Calculated properties

| Formula | Space group | Functional | Remark | Result |
|---|---|---|---|---|
| Ac2TbTl3Te6 | C2/m | r2SCAN+rVV10 | 4f levels left out | E_above_hull 25 meV per atom; crystal density 7.28 g/cm3; formation energy with SOC -1.246 eV per atom |
| NiVP2O8 | P21/m | r2SCAN+U | - | E_above_hull 45 meV per atom; crystal density 3.73 g/cm3 |
| Mn2Cm3Sb3O14 | R-3m | r2SCAN+U | - | E_above_hull 0.0 meV per atom; crystal density 8.39 g/cm3; M_tot 7 μB per formula unit; formation energy with SOC -2.496 eV per atom |
| AlNaRb2As2 | Ibam | r2SCAN+rVV10 | - | E_above_hull 0.0 meV per atom; E_coh 2.83 eV per atom; crystal density 3.61 g/cm3 |